Computed values

When zincite (zinc oxide) ((0001) plane strained biaxially by +1.2%) is calculated with DFT (PBEsol), the perpendicular strain ε⊥ along the (0001) normal is -1.224 %.